hybrid DFT (HSE06) predicts that RhNiLa2O6 [No. 14] has a maximum magnitude of the atomic-sphere moment μ(Ni) of 1.68 Bohr magnetons and a maximum magnitude of the atomic-sphere moment μ(Rh) of 0.56 Bohr magnetons.
DFT (r2SCAN) predicts that a (0 2 1) slab of RhLaCa2 [No. 63] (La-terminated, with Rh beneath) has a change in distance of the outermost La atoms from the slab midplane on relaxation of -0.09 Å.
DFT (r2SCAN) gives Au3V4Nb2C3 [No. 15] a Fermi-level density of states of 0.71 per eV per atom.
DFT (r2SCAN) gives Y2Mo2O7 [Fd-3m] (+1% biaxial strain in the (001) plane) a density of 5.830 g/cm^3, a nearest-neighbor distance averaged over all atoms of 2.086 Å, a minimum first-shell coordination distance d_min of O of 2.030 Å, a maximum first-shell bond length around oxygen of 2.234 Å and an ε_⊥ (normal to the (001) plane) of -0.808 %.
r2SCAN + spin-orbit coupling gives hole-type charge carriers in CaC2-type SrC2 a thermoelectric power (TEP) at 300 K with doping of 1e+18 per cubic centimetre of 701 μV/K, a thermoelectric power (TEP) at 300 K with doping of 1e+19 per cubic centimetre of 503 μV/K, a thermoelectric power (TEP) at 300 K with doping of 1e+20 per cubic centimetre of 307 μV/K and a thermoelectric power (TEP) at 300 K with doping of 1e+21 per cubic centimetre of 132 μV/K.
hybrid DFT (HSE06) gives NpK2O4 [No. 139] a computed minimum direct band gap of 3.60 eV and a computed E_g^SOC of 3.07 eV.
hybrid DFT (HSE06) gives RbSeS2 [No. 1] an electron band mass of 0.81 m0.
r2SCAN+rVV10 gives Si2Te [No. 63] (temperature: 300, grain: 1) a relative weight of four-phonon processes in the scattering of heat-conducting phonons at 300 K (r2SCAN Boltzmann transport) of 10.5 % and a mean free path above which phonons carry half of the heat at 300 K (Boltzmann transport, r²SCAN) of 36.1 nm.